Calculated properties

Crystal & Space group & lab value & Method & Remark & Formation energy [eV per atom] \\
\hline
BiInTa₂O₈ & P1̄ & - & DFT-r2SCAN & - & -2.50 \\
K₆NpO₆ & R3̄ & - & DFT-r2SCAN & - & -2.13 \\
Mo₂S₃ & P2₁/m & formation enthalpy = -407.1 kJ/mol (monoclinic, 298 K) & DFT-r2SCAN & - & -0.82 \\
BaLaAg₂ & P2₁/m & - & DFT-r2SCAN & - & -0.22 \\
CdI2-type TiCl₂ & - & formation enthalpy = -513.8 kJ/mol, or -1.775 eV/atom (298 K) & MACE-MPA-0 (a learned potential that was trained on PBE), at its own relaxed structure and not DFT's & - & -1.45 \\
ZrI₃ & Pmmn & ZrI3 (phase not stated): formation enthalpy = -397.48 kJ/mol (298 K) & rVV10 & - & -0.92 \\
Cu₂CaGeTe₄ & Aem2 & - & MACE-MPA-0 (machine-learned potential) & - & -0.40 \\
Sc₃Ga₂N₅ & R3̄m & - & BEEF-vdW & - & -1.09 \\
Sn₄SbP₂ & R3̄m & - & DFT-r2SCAN & - & 0.04 \\
C₂H₄N₄ & Cc & - & rVV10 & - & 0.02 \\
HfZrNi2Au2Al2 & P3m1 & - & DFT-HSE06 & doubtful: it includes the strain energy of another functional's geometry & -0.64 \\
Ge₃C & P3m1 & - & SCAN & doubtful: it includes the strain energy of another functional's geometry & 0.59 \\